DFT results

crystal, space group, system, functional, remark, result
Ba3SrPt, No. 12, -, r2SCAN+rVV10, -, calculated band gap with SOC 0.00 eV
NiAu2F8, No. 14, at a temperature of 600 K, r2SCAN+U, -, κph ∥ a 1.5 W/(m K); phonon thermal conductivity along b 0.55 W/(m K); κL along c 1.2 W/(m K)
FeGaCl5, C2/c, -, r2SCAN+U+rVV10, -, T_MFA 82 K; ΘCW -84 K; magnon bandwidth 11 meV; maximum spin wave speed c_max 7.1 km/s; slowest magnon speed 0.78 km/s
Si, -, substitutional tin dopant adjacent to a substitutional aluminum dopant (Sn_Si–Al_Si), DFT-HSE06, Al_Si–Sn_Si(0) may not be converged; shallow levels aren't counted, highest stable q 0 e